Computed values

Q: What does r2SCAN+U give for Ca$_3$ZnMnO$_6$ (space group R-3c) (at 300 K)?
A: The phonon thermal conductivity along the a axis is 2.9 W/(m K), the lattice thermal conductivity along [010] is 2.9 W/(m K) and the lattice thermal conductivity along [001] is 5.2 W/(m K).

Task: estimate the DFT (r2SCAN) result for Sr$_2$Ge (space group Fm-3m) (at 300 K).
Answer: κ$_{ph}$ 3.6 W/(m K), phonon thermal conductivity of the isotopically pure crystal 3.6 W/(m K), polycrystalline lattice thermal conductivity (100 nm grain size) 2.6 W/(m K), lattice thermal diffusivity (D$_{lat}$) 3.3 mm²/s, constant-volume volumetric heat capacity ρc_v 1.09 MJ/(m³ K) and heat-capacity-weighted anharmonic phonon linewidth as a percentage of frequency 2.9

Q: What does DFT (r2SCAN) give for BiScIn$_2$O$_6$ (space group R3) (at 600 K)?
A: The κ$_{ph}$ is 2.4 W/(m K), the phonon thermal conductivity of the isotopically pure crystal is 2.4 W/(m K), the polycrystalline lattice thermal conductivity (100 nm grain size) is 1.9 W/(m K), the lattice thermal diffusivity (D$_{lat}$) is 0.81 mm²/s, the constant-volume volumetric heat capacity ρc_v is 2.95 MJ/(m³ K) and the heat-capacity-weighted anharmonic phonon linewidth as a percentage of frequency is 7.1.

Q: What does r2SCAN+U give for La$_2$CoCrO$_6$ (space group R-3) (at 600 K)?
A: The phonon thermal conductivity along the a axis is 2.0 W/(m K), the lattice thermal conductivity along [010] is 2.0 W/(m K) and the lattice thermal conductivity along [001] is 2.3 W/(m K).

Q: What does DFT (r2SCAN) give for BaTiO$_3$ (space group C2/c) (at 300 K)?
A: The κ$_{ph}$ is 1.6 W/(m K), the phonon thermal conductivity of the isotopically pure crystal is 1.6 W/(m K), the polycrystalline lattice thermal conductivity (100 nm grain size) is 1.5 W/(m K), the lattice thermal diffusivity (D$_{lat}$) is 0.77 mm²/s, the constant-volume volumetric heat capacity ρc_v is 2.09 MJ/(m³ K) and the heat-capacity-weighted anharmonic phonon linewidth as a percentage of frequency is 4.4.
Experiment gives BaTiO3 (P4mm) a thermal conductivity of 0.048 W/(cm K), or 4.8 W/(m K) (polycrystal, 300 K).

Q: What does DFT (r2SCAN) give for Zn$_2$SnSiAs$_4$ (space group I-4) (at 600 K)?
A: The phonon thermal conductivity along the a axis is 6.9 W/(m K), the lattice thermal conductivity along [010] is 6.9 W/(m K) and the lattice thermal conductivity along [001] is 6.7 W/(m K).

Q: What does DFT (r2SCAN) give for CaGeO$_3$ garnet (at 300 K)?
A: The phonon thermal conductivity along the a axis is 4.8 W/(m K), the lattice thermal conductivity along [010] is 4.8 W/(m K) and the lattice thermal conductivity along [001] is 4.7 W/(m K).

Task: estimate the DFT (r2SCAN) result for Cu2SnSeS2 (space group Cmc21) (at 300 K).
Answer: κ$_{ph}$ 4.9 W/(m K), phonon thermal conductivity of the isotopically pure crystal 5.0 W/(m K), polycrystalline lattice thermal conductivity (100 nm grain size) 2.2 W/(m K), lattice thermal diffusivity (D$_{lat}$) 2.7 mm²/s, constant-volume volumetric heat capacity ρc_v 1.84 MJ/(m³ K) and heat-capacity-weighted anharmonic phonon linewidth as a percentage of frequency 2.9

Task: estimate the r2SCAN+U result for MgAl$_2$VO$_6$ (space group P1) (at 300 K).
Answer: κ$_{ph}$ 13 W/(m K), phonon thermal conductivity of the isotopically pure crystal 13 W/(m K), polycrystalline lattice thermal conductivity (100 nm grain size) 8.2 W/(m K), lattice thermal diffusivity (D$_{lat}$) 4.2 mm²/s, constant-volume volumetric heat capacity ρc_v 3.10 MJ/(m³ K) and heat-capacity-weighted anharmonic phonon linewidth as a percentage of frequency 1.4

Q: What does DFT (r2SCAN) give for KCr$_5$S$_8$ (space group C2/m) (at 300 K)?
A: The κ$_{ph}$ is 4.2 W/(m K), the phonon thermal conductivity of the isotopically pure crystal is 4.2 W/(m K), the polycrystalline lattice thermal conductivity (100 nm grain size) is 3.3 W/(m K), the lattice thermal diffusivity (D$_{lat}$) is 2.1 mm²/s, the constant-volume volumetric heat capacity ρc_v is 1.98 MJ/(m³ K) and the heat-capacity-weighted anharmonic phonon linewidth as a percentage of frequency is 1.9.

Task: estimate the DFT (r2SCAN) result for Y$_2$CS (space group R-3m) (at 300 K).
Answer: phonon thermal conductivity along the a axis 13 W/(m K), lattice thermal conductivity along [010] 13 W/(m K) and lattice thermal conductivity along [001] 10 W/(m K)

Q: What does DFT (r2SCAN) give for BaAlSiH (space group P3m1) (at 600 K)?
A: The κ$_{ph}$ is 5.2 W/(m K), the phonon thermal conductivity of the isotopically pure crystal is 5.3 W/(m K), the polycrystalline lattice thermal conductivity (100 nm grain size) is 3.4 W/(m K), the lattice thermal diffusivity (D$_{lat}$) is 3.0 mm²/s, the constant-volume volumetric heat capacity ρc_v is 1.73 MJ/(m³ K) and the heat-capacity-weighted anharmonic phonon linewidth as a percentage of frequency is 2.9.

Task: estimate the DFT (r2SCAN) result for Mg$_2$SnSiP$_4$ (space group I-4) (at 600 K).
Answer: phonon thermal conductivity along the a axis 7.7 W/(m K), lattice thermal conductivity along [010] 7.7 W/(m K) and lattice thermal conductivity along [001] 7.5 W/(m K)

Q: What does r2SCAN+rVV10 give for Ba$_2$SiS$_4$ (space group P2$_1$/m) (at 300 K)?
A: The phonon thermal conductivity along the a axis is 1.1 W/(m K), the lattice thermal conductivity along [010] is 1.4 W/(m K) and the lattice thermal conductivity along [001] is 1.4 W/(m K).

Q: What does DFT (r2SCAN) give for NbRhSn (space group F-43m) (at 600 K)?
A: The κ$_{ph}$ is 8.6 W/(m K), the phonon thermal conductivity of the isotopically pure crystal is 8.7 W/(m K), the polycrystalline lattice thermal conductivity (100 nm grain size) is 5.6 W/(m K), the lattice thermal diffusivity (D$_{lat}$) is 4.1 mm²/s, the constant-volume volumetric heat capacity ρc_v is 2.09 MJ/(m³ K) and the heat-capacity-weighted anharmonic phonon linewidth as a percentage of frequency is 1.0.

Q: What does DFT (r2SCAN) give for LaZnPO (space group R-3m) (at 300 K)?
A: The κ$_{ph}$ is 9.0 W/(m K), the phonon thermal conductivity of the isotopically pure crystal is 9.2 W/(m K), the polycrystalline lattice thermal conductivity (100 nm grain size) is 4.8 W/(m K), the lattice thermal diffusivity (D$_{lat}$) is 4.5 mm²/s, the constant-volume volumetric heat capacity ρc_v is 2.01 MJ/(m³ K) and the heat-capacity-weighted anharmonic phonon linewidth as a percentage of frequency is 2.3.